Simulation summary

an optimally tuned hybrid (PBE-based) predicts that GaPSe2S2 (P222, no. 16) has a tuned fraction of short-range exact exchange of 34.9 % and a mean-square spread of the Wannier orbital chosen for optimal tuning of 2.15 Å².